Sn2InBi3Se8 (C2/m), at 300 K | r²SCAN+rVV10 | phononic part of the thermal conductivity for heat flow along the crystallographic a axis 0.88 W/(m·K) | κ_lat (b axis) 1.6 W/(m·K) | κL,c 0.65 W/(m·K)
BiYTe3 (P2_1/m), at 300 K | r²SCAN+rVV10 | lattice thermal conductivity 1.4 W/(m·K) | isotopically pure κph 1.4 W/(m·K) | κL at 100 nm grain size 0.91 W/(m·K) | phonon thermal diffusivity Dph 1.2 mm²/s | volumetric specific heat at constant volume 1.13 MJ/(m³ K) | heat-capacity-weighted mean anharmonic linewidth relative to frequency (%) 2.1
La2MgRuO6 (R-3), at 300 K | DFT (r2SCAN) | lattice thermal conductivity 2.7 W/(m·K) | isotopically pure κph 2.7 W/(m·K) | κL at 100 nm grain size 2.3 W/(m·K) | phonon thermal diffusivity Dph 1.0 mm²/s | volumetric specific heat at constant volume 2.72 MJ/(m³ K) | heat-capacity-weighted mean anharmonic linewidth relative to frequency (%) 3.7
CaCoC2O6 (R-3), at 300 K | r²SCAN+U | phononic part of the thermal conductivity for heat flow along the crystallographic a axis 6.0 W/(m·K) | κ_lat (b axis) 6.0 W/(m·K) | κL,c 5.0 W/(m·K)
CuZnS2O8 (P2_1/c), at 600 K | DFT (r2SCAN) | phononic part of the thermal conductivity for heat flow along the crystallographic a axis 1.5 W/(m·K) | κ_lat (b axis) 1.8 W/(m·K) | κL,c 1.7 W/(m·K)
monoclinic chromium(III) chloride, at 600 K | r²SCAN+U+rVV10 | phononic part of the thermal conductivity for heat flow along the crystallographic a axis 5.5 W/(m·K) | κ_lat (b axis) 5.2 W/(m·K) | κL,c 1.2 W/(m·K)
LiVPO4 (Cmcm), at 300 K | r²SCAN+U | lattice thermal conductivity 15 W/(m·K) | isotopically pure κph 15 W/(m·K) | κL at 100 nm grain size 9.7 W/(m·K) | phonon thermal diffusivity Dph 5.6 mm²/s | volumetric specific heat at constant volume 2.73 MJ/(m³ K) | heat-capacity-weighted mean anharmonic linewidth relative to frequency (%) 2.0
TbBS3 (Pna2_1), at 600 K | DFT (r2SCAN) | phononic part of the thermal conductivity for heat flow along the crystallographic a axis 1.2 W/(m·K) | κ_lat (b axis) 0.97 W/(m·K) | κL,c 1.2 W/(m·K)